Fe2CoRh (space group P4/mmm)
functional: r²SCAN
mean Bader atomic volume of iron: 10.7 Å³
mean Bader atomic volume of cobalt: 12.3 Å³
mean Bader atomic volume of rhodium: 16.4 Å³

CaNiPd6 (space group Fm-3m)
functional: r²SCAN
D_calc: 9.90 g cm⁻³
energy relative to competing phases: 80 meV/atom
cohesion energy: 4.13 eV per atom
D(EF): 0.92 per eV per atom

cubic Mg₂Sn(111) with a hexagonal MoP(10-11) overlayer
functional: r²SCAN+rVV10 with HSE06 band edges
remark: this method failed a lab check: a barrier's change between two metals on one substrate
electron injection barrier: 0.0620 eV
hole injection barrier: -0.0210 eV

Cr₃Rh₄Ru (space group I4/mmm, tetragonal)
functional: r²SCAN
NN Cr–Rh separation: 2.67 Å
NN Ru–Rh separation: 2.67 Å

CsLi6BiO6 (space group R-3m)
functional: HSE06
calculated Eg (direct): 3.32 eV
calculated Eg (with SOC): 3.26 eV
calculated smallest same-k valence-to-conduction gap with SOC: 3.37 eV

AuB₄Ba₂Ir₂Rh (space group C222, orthorhombic)
functional: LDA
calculated electronic band gap: 0.00 eV

Sn2S3 (space group P21/m), (100) surface, ending in S over Sn (out of SnS) and SnS, from the bulk band edges
functional: r²SCAN+rVV10
E_vac − E_CBM: 4.71 eV
observed: Sn2S3 (Pnma): surface electron affinity 3.56 eV (single crystal, 300 K, XPS and IPES)

P₄Sr₃Zn₂ (space group C2/m, monoclinic), on the lattice of Ba3Zn2P4
functional: HSE06
calculated electronic band gap: 0.50 eV